CsCl-type LaAg (space group Pm3̄m) was studied in r2SCAN+D4, where its cell volume V equals 54.92 Å³ and its number of formula units Z equals 1. Within Hartree-Fock, K2AgSb (space group Cmcm) is found to have a unit cell volume (Z = 4) of 641.4 Å³ and a volume per atom of 40.09 Å³. Within r2SCAN+U, MgMn₃Cr₈O₁₆ (space group P4̄m2) is found to have a unit cell volume of 298.8 Å³ and a number of atoms in the cell of 28. MnAl₃ (space group Pmmn) was studied in r²SCAN, where its unit-cell volume (8 atoms) equals 114.8 Å³.